crystal, space group, functional, result
LuNiAl2, "Cmcm, #63", r2SCAN, shear modulus μ 70.4 GPa; elastic modulus 173 GPa; Poisson's ratio 0.23; ρ_calc 7.13 g/cm3; B 105 GPa; AU 0.53
CuHg2AlSe4, "I-42m, #121", r²SCAN+rVV10, "calculated smallest direct band-gap energy Eg,dir 0.20 eV"
Li2Mn(SO4)2·2H2O, "P2_1/c, #14", HSE06, maximum absolute site-projected moment within Mn spheres 4.29 μB
ordered Sn0.5Si0.5Se2, "I-4, #82", TASK, calculated difference between the minimum direct gap and the fundamental gap with the TASK functional 0.16 eV
Ba3Al2Ge2, "C2/m, #12", r2SCAN, volume 32 Å³/atom
YCuTeS, Cm, PBEsol, hole effective mass (harmonic mean over directions) 0.249 m0; Hill shear modulus 30.58 GPa; Young's modulus (Voigt–Reuss–Hill average) 80.05 GPa; highest Γ-point phonon frequency of the simulation cell 296.6 1/cm; enthalpy of mixing ΔH_mix from the P3m1 end members YCuS2 and YCuTe2 36.10 meV per atom; VRH Poisson's ratio 0.309
Ta3Cu2, "I4/mmm, #139", PBEsol, density of electronic states g(E) within roughly 0.2 eV on either side of the Fermi level 0.568 states/eV per atom; Hill shear modulus 72.26 GPa; Young's modulus (Voigt–Reuss–Hill average) 193.2 GPa; second-order elastic constant C11 256.8 GPa; second-order elastic constant C12 183.1 GPa; second-order elastic constant C13 149.2 GPa
Co2RhBr8, "C2/m, #12", r²SCAN+U+rVV10, shortest Co–Br distance 2.34 Å; shortest Rh–Br distance 2.47 Å